Simulation summary

Experimentally, unstrained LaAlO3 (perovskite, R-3c) has a band gap of 5.6 eV. At the DFT-r2SCAN level, rhombohedral LaAlO3 (space group R-3c) (+1.2% axial strain in the [1-100] direction) shows a theoretical energy band gap of 4.12 eV.